DFT results

LDA predicts that LaZrPO6 (P312) has a conventional cell volume of 111.2 Å³ and a number of atoms in the cell of 9.

r²SCAN gives Mg₃Au₄ (Immm, #71) a unit cell volume (Z = 2) of 245.1 Å³ and a volume per atom of 17.51 Å³.

r²SCAN predicts that Al₃Li₂SbO₈ (R3̄m, #166) has a conventional cell volume (hexagonal axes, Z = 3) of 408.7 Å³ and a volume per atom of 9.730 Å³.

PET-OMat-S (machine-learned potential) predicts that Ir2RhAl3 (Cmmm) has a unit-cell volume (12 atoms) of 163.6 Å³.

r²SCAN+rVV10 gives SI2O6 (C2/c) a volume of the conventional unit cell of 571.7 Å³ and a number of atoms in the cell of 36.

GGA-PBE gives Na3PSe4 (P-421c) a volume of the conventional unit cell of 402.1 Å³ and a number of formula units Z of 2.

r²SCAN gives Cs2RbAg3Sb2 (R-3m) a volume of the unit cell (hexagonal axes) of 889.2 Å³, a number of formula units Z of 3 and a volume per atom of 37.05 Å³.

GGA-PBE predicts that Co₂Na₇O₆ (C2/c, #15) has a unit cell volume (60 atoms) of 882.6 Å³ and a volume per atom of 14.71 Å³.

r²SCAN+rVV10 predicts that fluorite-type LaH2 (Fm-3m) has a unit cell volume of 180.0 Å³ and a number of atoms in the cell of 12.

r²SCAN gives Fe₂SrPAs (I4mm, #107) a cell volume V of 171.6 Å³, a number of formula units Z of 2 and a volume per atom of 17.16 Å³.

r²SCAN gives FeZr₂ (Pnma, #62) a cell volume (12 atoms) of 228.6 Å³ and a volume per atom of 19.05 Å³.

r²SCAN+rVV10 gives GeSb2Se5 (C2/m) a volume of the unit cell of 905.9 Å³ and a number of atoms in the cell of 32.

r²SCAN gives Co₂YB₂ (I4/mmm, #139) a cell volume (10 atoms) of 117.5 Å³.

r²SCAN predicts that CsTlCd2Cl6 (P-6m2) has a volume of the unit cell (Z = 1) of 293.6 Å³.

HSE06 predicts that GeSi53 (F-43m) has a unit cell volume (Z = 4) of 4359 Å³.

r²SCAN predicts that Ta₂In₂O₅ (Pm, #6) has a cell volume (Z = 2) of 308.2 Å³.

GGA-PBE predicts that Si₃Ge (P4̄m2, #115) has a volume of the conventional unit cell of 84.80 Å³ and a number of formula units Z of 1.

PET-OMat-S (machine-learned potential) gives In3GaN4 (Pm) a unit cell volume of 119.5 Å³, a number of atoms in the cell of 8 and a volume per atom of 14.93 Å³.

r²SCAN predicts that CaGe₂As₂ (P1̄, #2) has a cell volume V (10 atoms) of 246.1 Å³.

MACE-MPA-0 (machine-learned potential) gives TaMo2Pt (P42/mmc) a volume of the conventional unit cell (Z = 2) of 129.3 Å³ and a volume per atom of 16.16 Å³.

r²SCAN predicts that Ni₈WV (Pmmm, #47) has a conventional cell volume of 112.2 Å³ and a number of atoms in the cell of 10.

LDA predicts that Sn₄ZnSe₅ (I4, #79) has a unit-cell volume of 491.8 Å³, a number of formula units Z of 2 and a volume per atom of 24.59 Å³.

LDA predicts that Al3As2Sb (P3m1) has a cell volume (Z = 1) of 145.7 Å³.

r²SCAN predicts that PtLi₂Na₂O₄ (C2/m, #12) has a volume of the unit cell (18 atoms) of 191.9 Å³ and a volume per atom of 10.66 Å³.